Simulation summary

formula, space group, functional, remark, result
Pb3Sr5, I4/mmm, r2SCAN meta-GGA, -, unit cell volume (16 atoms) 585.3 Å³
InKAg2F6, Fm-3m, r2SCAN meta-GGA, -, unit cell volume (Z = 4) 703.2 Å³
CoFeLa6C8, P-1, HSE06 hybrid DFT, -, conventional cell volume (16 atoms) 269.6 Å³
WFe5Ba5RbO16, P6_3mc, r2SCAN meta-GGA, -, cell volume 833.8 Å³; number of formula units Z 2
Ag13As3O12I4, P2_1/m, r2SCAN meta-GGA, -, cell volume V 1177 Å³; number of atoms in the cell 64
PrCeLi2O2Te2, P4mm, r2SCAN meta-GGA, -, volume of the conventional unit cell (8 atoms) 170.0 Å³
Sc2CuO, R3m, LDA+U, -, volume of the conventional unit cell (hexagonal axes) 165.1 Å³; number of atoms in the cell 12; volume per atom 13.76 Å³
orthorhombic TaLaO4, -, SG4, -, unit cell volume 324.1 Å³; number of atoms in the cell 24
Ti5W, P6/mmm, r2SCAN meta-GGA, -, unit cell volume (6 atoms) 99.54 Å³
B1 GaN, -, r2SCAN meta-GGA, -, conventional cell volume (Z = 4) 75.40 Å³
Ga3InN4, Cmc2_1, r2SCAN meta-GGA, -, cell volume V 395.8 Å³; number of formula units Z 4; volume per atom 12.37 Å³
BaMgAu, P4/nmm, DFT-LDA, doubtful: it relaxed to a cell whose proportions differ from the given one's by over 8%, conventional cell volume (Z = 2) 163.7 Å³
TiHfSi4, Amm2, GGA-PBEsol, -, unit cell volume (12 atoms) 179.0 Å³; volume per atom 14.92 Å³
Ir3NiLa4, Pmm2, r2SCAN meta-GGA, -, unit cell volume (Z = 1) 190.5 Å³
Mg3HgS3Te, Pmm2, GGA-PBEsol, -, unit cell volume (8 atoms) 203.0 Å³; volume per atom 25.37 Å³
Co4NbGe3, I4/mmm, PET-OMat-S (machine-learned potential), -, cell volume V (Z = 2) 204.6 Å³
Al2Ni, I4/mmm, r2SCAN meta-GGA, -, volume of the conventional unit cell 178.7 Å³; number of formula units Z 4; volume per atom 14.89 Å³
GaAl2In5P3Sb5, Pm, SevenNet-l3i5 (machine-learned potential), -, unit cell volume (16 atoms) 481.9 Å³
Ga3Co2, P-4c2, GGA-PBEsol, -, unit cell volume 264.5 Å³; number of formula units Z 4; volume per atom 13.22 Å³
ZrAl2BaO6, P-1, r2SCAN meta-GGA, -, conventional cell volume 282.4 Å³; number of formula units Z 2; volume per atom 14.12 Å³
P2S8, P1, r²SCAN+D4, -, cell volume V 242.9 Å³; number of formula units Z 1
Al2InScN4, R-3m, PET-OMat-S+D3(BJ) (machine-learned potential), -, "conventional cell volume (hexagonal axes, 24 atoms) 241.7 Å³; volume per atom 10.07 Å³"
Ga4Ti2Y, I4/mmm, r²SCAN+rVV10, -, cell volume (14 atoms) 245.0 Å³; volume per atom 17.50 Å³
SnMgN2, R3m, PET-OMAD-S (machine-learned potential), -, "volume of the unit cell (hexagonal axes, Z = 3) 168.8 Å³"
rock-salt AlAs, Fm-3m, DFT-LDA, -, conventional cell volume (Z = 4) 142.4 Å³; volume per atom 17.80 Å³
CsYZnSe3, Cmcm, r²SCAN+D4, -, unit cell volume (Z = 4) 721.0 Å³
Mo2CoS4, C2/m, PET-OMat-S (machine-learned potential), -, unit-cell volume 213.9 Å³; number of formula units Z 2
MgSiN2, P-6m2, DFT-LDA, -, unit cell volume (4 atoms) 50.57 Å³
ZnSn3O7, P2/m, HSE06 hybrid DFT, -, volume of the unit cell (44 atoms) 554.8 Å³
Co3Ta, I4/mmm, PET-OMat-S (machine-learned potential), -, volume of the conventional unit cell (Z = 2) 97.74 Å³
CsRh2PbBi, P4/nmm, r2SCAN meta-GGA, -, unit cell volume 295.6 Å³; number of formula units Z 2
GaIn2AlRb4As4O2, P1, HSE06 hybrid DFT, -, cell volume V 368.3 Å³; number of formula units Z 1